Simulation summary

When Ba2GaSbO [P21/m] is calculated with r²SCAN+rVV10, the vibrational free energy (50 K) is 26 meV/atom, the vibrational free energy (100 K) is 20 meV/atom, the vibrational free energy (200 K) is -6 meV/atom, the vibrational free energy (298 K) is -42 meV/atom, the vibrational free energy (600 K) is -197 meV/atom and the vibrational free energy (1000 K) is -461 meV/atom.
When tetragonal Nb5Ge3 [I4/mcm] is calculated with r²SCAN, the energy of formation is -0.54 eV per atom.
We ran LDA on a (100)-oriented surface of tetragonal In4AlPAs4 [I-4m2] (4.2 Å film) and found that its surface ionization energy is 5.39 eV.
We ran AM05 on tetragonal CaRhN [P42/mmc] and found that its computed band gap is 0.00 eV.
When tetragonal TiPt3 [I4/mmm] is calculated with HSE12s, the lowest optical phonon at the zone centre (negative if imaginary) is 104.2 cm⁻¹.
We ran r²SCAN+U on trigonal TlBaMoF6 [P-31c] and found that its energy above hull is 56 meV/atom, its density is 5.66 g/cm³ and its formation energy with spin-orbit coupling is -3.019 eV/atom.
When triclinic C12H24Cl2CuN4O18Sr2 [P-1] is calculated with r²SCAN+rVV10, the bulk modulus is 23 GPa.
We ran r²SCAN+rVV10 on the RbNdSe2(0001)/AlP(111)A interface, fit 2 and found that its work of separation is 0.196 J/m², its shortest distance across is 3.35 Å and its interface dipole is -0.969 eV.